First-principles data

- TlPbPSe4 [Pna21]: r2SCAN+rVV10 shifted to the HSE06 gap RI (long-wavelength limit) 2.91, ion-clamped dielectric constant 8.49, index of refraction at 589 nm 3.35, long-wavelength Δn 0.057, optical anisotropy Δn (589 nm) 0.088, absorption threshold for vertical transitions at α = 1 μm⁻¹ 2.19 eV